compound; space group; method; result
Pd2GaTe3; P-3m1, trigonal; r2SCAN+rVV10; "real part of the dielectric constant at a wavelength of 633 nm -14; Im(ε) at 633 nm 27"
DyPt2Si; Pnma, orthorhombic; r²SCAN; "real part of the dielectric constant at a wavelength of 633 nm 6.6; Im(ε) at 633 nm 21"
La3Au2Sb3; P63/mmc; r2SCAN+rVV10; "real part of the dielectric constant at a wavelength of 633 nm 6.5; Im(ε) at 633 nm 20"
Cr3B4; Immm; r²SCAN; Im(ε) at 633 nm 24
Zr2SbP; P6_3/mmc, hexagonal; r²SCAN; "real part of the dielectric constant at a wavelength of 633 nm 5.4; Im(ε) at 633 nm 16"
HfPt6Sb; P4/mmm, tetragonal; r²SCAN; "real part of the dielectric constant at a wavelength of 633 nm 15; Im(ε) at 633 nm 29"
Mo2IrB2; Immm, orthorhombic; r²SCAN; "real part of the dielectric constant at a wavelength of 633 nm -1.7; Im(ε) at 633 nm 29"
Pt2Zn4GaAl; P-6m2, hexagonal; r²SCAN; "real part of the dielectric constant at a wavelength of 633 nm 5.3; Im(ε) at 633 nm 16"